Q: What does r²SCAN give for Ta4NiGe [I422]?
A: The size of the Ni NMR quadrupolar coupling C_Q is 14.5 MHz, the highest NQR transition frequency for Ni is 7.23 MHz, the EFG V_zz (Ge) is 4.58 ×10²¹ V/m², the asymmetry parameter η of the Ge EFG tensor is 0.00, the size of the Ge NMR quadrupolar coupling C_Q is 21.7 MHz and the highest NQR transition frequency for Ge is 3.61 MHz.

Q: What does r²SCAN give for Hf₂ZrFe₉ [R3̄m, rhombohedral]?
A: The size of the Zr NMR quadrupolar coupling C_Q is 27.8 MHz and the highest NQR transition frequency for Zr is 8.35 MHz.

Task: estimate the r²SCAN+U result for MnRhVO₆ [P3̄1c, trigonal].
Answer: size of the O NMR quadrupolar coupling C_Q 5.89 MHz and highest NQR transition frequency for O 1.62 MHz

Task: estimate the r²SCAN+rVV10 result for RbHgSbSe3 [P21/c].
Answer: size of the Sb NMR quadrupolar coupling C_Q 250 MHz and highest NQR transition frequency for Sb 74.5 MHz

Task: estimate the r²SCAN result for NbPd₂ [I4/mmm, tetragonal].
Answer: size of the Pd NMR quadrupolar coupling C_Q 71.0 MHz and highest NQR transition frequency for Pd 21.3 MHz

Task: estimate the r²SCAN result for Ca2CuZn2P3 [P63/mmc].
Answer: size of the Cu NMR quadrupolar coupling C_Q 59.3 MHz, highest NQR transition frequency for Cu 29.7 MHz, EFG V_zz (Zn) 1.67 ×10²¹ V/m², asymmetry parameter η of the Zn EFG tensor 0.00, size of the Zn NMR quadrupolar coupling C_Q 4.94 MHz and highest NQR transition frequency for Zn 1.48 MHz

Task: estimate the r²SCAN result for Ba₂PdZn₇ [P4̄m2, tetragonal].
Answer: size of the Pd NMR quadrupolar coupling C_Q 75.2 MHz and highest NQR transition frequency for Pd 22.6 MHz

Task: estimate the r²SCAN result for Sr4PdIn [C2/c].
Answer: size of the In NMR quadrupolar coupling C_Q 205 MHz and highest NQR transition frequency for In 33.8 MHz

Task: estimate the r²SCAN result for Ti₂MoAu [P4/mmm, tetragonal].
Answer: size of the Mo NMR quadrupolar coupling C_Q 5.03 MHz and highest NQR transition frequency for Mo 1.51 MHz

Q: What does r²SCAN give for Sr₂MgAu₇ [P4̄m2, tetragonal]?
A: The size of the Mg NMR quadrupolar coupling C_Q is 2.63 MHz and the highest NQR transition frequency for Mg is 0.788 MHz.

Task: estimate the r²SCAN result for CaLa₄Pt₄ [I4/m, tetragonal].
Answer: size of the La NMR quadrupolar coupling C_Q 26.6 MHz and highest NQR transition frequency for La 5.70 MHz

Task: estimate the r²SCAN result for Pb₃ZrTi₂O₉ [Pmm2, orthorhombic].
Answer: size of the Ti NMR quadrupolar coupling C_Q 19.8 MHz and highest NQR transition frequency for Ti 4.23 MHz

Q: What does r²SCAN+rVV10 give for KScGeS4 [P21/m]?
A: The size of the Sc NMR quadrupolar coupling C_Q is 17.6 MHz, the highest NQR transition frequency for Sc is 3.51 MHz, the EFG V_zz (Ge) is 3.41 ×10²¹ V/m², the asymmetry parameter η of the Ge EFG tensor is 0.55, the size of the Ge NMR quadrupolar coupling C_Q is 16.1 MHz and the highest NQR transition frequency for Ge is 2.63 MHz.

Task: estimate the r²SCAN result for La₂YGaN [P4/mmm, tetragonal].
Answer: size of the N NMR quadrupolar coupling C_Q 0.457 MHz and highest NQR transition frequency for N 0.342 MHz

Task: estimate the r²SCAN+rVV10 result for C₃₆H₃₆N₂O₃Zn [C2, monoclinic].
Answer: size of the Zn NMR quadrupolar coupling C_Q 26.1 MHz and highest NQR transition frequency for Zn 7.81 MHz

Q: What does r²SCAN give for BaCaSn₃ [P4₂/mmc, tetragonal]?
A: The size of the Ca NMR quadrupolar coupling C_Q is 2.02 MHz and the highest NQR transition frequency for Ca is 0.433 MHz.